We ran r²SCAN+D3(BJ) on C10H16N2O3Se4 (C2/c, monoclinic) and found that its computed smallest direct gap is 2.782 eV.
We ran HSE06+D3 on La2GeBr2 (R-3m, rhombohedral) (at the lattice parameters of La2SnBr2) and found that its computed smallest direct gap is 1.154 eV and its hole mass (harmonic mean over directions) is 0.774 m_e.
When ZrSiC2 (P63mc) (-1.5% biaxial strain in the (0001) plane) is calculated with M11, the computed smallest direct gap is 5.863 eV.
When 2H-tin disulfide (P-3m1, trigonal) (under biaxial strain of +0.8% in the (10-10) plane) is calculated with r²SCANh, the computed smallest direct gap is 2.829 eV. When unstrained SnS2 (CdI2 type, P-3m1) is measured, the smallest direct gap is 2.88 eV (single crystal, forbidden direct transitions, optical absorption).
We ran HSE06 on Mg2CdZn3Te6 (P3m1, trigonal) (under biaxial strain of +1.6% in the (0001) plane) and found that its computed smallest direct gap is 2.014 eV.
When InRhF6 (R-3) is calculated with PBEsol, the computed smallest direct gap is 1.490 eV.
We ran r²SCANh on LiCa2AgCl6 (R3, rhombohedral) (under biaxial strain of -1% in the (0001) plane) and found that its computed smallest direct gap is 5.138 eV.
When Mg3Cd3Se2Te4 (P3m1, trigonal) is calculated with DD-RSH-CAM, the computed smallest direct gap is 2.147 eV.
We ran HSE06 on MgPb3Se3Te (R3m, rhombohedral) (at the lattice parameters of CdPb3Se3Te) and found that its computed smallest direct gap is 2.189 eV.
When Al2SnSi3O11 (P1, triclinic) is calculated with HSE06+D3(BJ), the computed smallest direct gap is 4.369 eV.
When PbBi2HfO6 (R3, rhombohedral) (at the lattice parameters of CaBi2HfO6) is calculated with WC, the computed smallest direct gap is 2.280 eV.
When K2TaNbO6 (R3m, rhombohedral) is calculated with evGW@r²SCAN, the computed smallest direct gap is 4.123 eV.